{"compound": "orthorhombic TiW3", "space_group": "Pmm2", "system": "on the lattice of W3Mo", "method": "PBEsol", "λ": 0.511, "mean free path of electrons at 300 K [nm]": 2.966}